Calculated properties

[r²SCAN+U] cubic KSrFeCmO6 in F-43m: onset of interband transitions = 0.68 eV, plasmonic FOM (−Re ε/Im ε) at 633 nm = 0.19, solar absorptance of an opaque sample = 61 %, luminous transmittance T_lum for a 10 nm thin film = 55 %, mean interband ε″ (800–2500 nm) = 11